DFT results

* Ca6ZrS8 (Fm-3m): DFT-r2SCAN energy above the ground-state hull 0.0 meV/atom, cohesive energy of the solid 5.12 eV atom⁻¹, ρ_calc 2.70 g/cm3
* Pd2Pt5Sb (Pbam): DFT-r2SCAN n(Sb 5p) per atom summed over filled states 3.0, mean energy of the filled antimony 5p states measured from the Fermi level -5.58 eV
* orthorhombic HfV2MoN2 (Imm2, no. 44): DFT-r2SCAN volume 11.9 Å³ per atom
* monoclinic TaO2 (P2_1/c, no. 14), (11-1) face, top layer O, then O and Ta, from the bulk band edges: DFT-r2SCAN surface electron affinity 3.58 eV
* tetragonal Co4IrGa5 (P4/mmm, no. 123): DFT-r2SCAN ω_p 4.33 eV, rms Fermi velocity ⟨v_F²⟩^(1/2) 5.63 ×10⁵ m/s, ρ_0λ product 15.3 ×10⁻¹⁶ Ω m², minimum unscreened plasma frequency 3.01 eV, max. plasma freq. 4.86 eV, ρλ product along the best axis 12.0 ×10⁻¹⁶ Ω m²
* monoclinic Sb2RuTiO6 (C2/m, no. 12): DFT-r2SCAN average Sb-site bond length (9 nearest neighbors) 2.632 angstrom
* trigonal Sr6Sn2N (P-3m1, no. 164): DFT-r2SCAN onset of opposite-spin states below the top of the valence band 0.27 eV, onset of opposite-spin states above the bottom of the conduction band 0.07 eV
* Sr2AlTiS5 (Cmc21): DFT-r2SCAN V_zz(Al) -1.41 ×10²¹ V/m², η_Q(Al) 0.82, Al quadrupolar coupling constant C_Q (absolute value) 4.99 MHz, highest zero-field quadrupole resonance frequency of the Al nuclei 1.36 MHz, V_zz(Ti) 6.02 ×10²¹ V/m², η_Q(Ti) 0.19